- F8 K1 Na2 Th1 (I4̄m2): r²SCAN theoretical band gap E_g 0.0 eV
- InAl2PAs2 (P3m1), +2% uniaxial strain along [0001], other dimensions held: HSE theoretical band gap E_g 1.6 eV